DFT results

rev-vdW-DF2 predicts that TiPd2Cu [I4/mmm] has a volume of the conventional unit cell of 113.0 Å³ and a number of formula units Z of 2.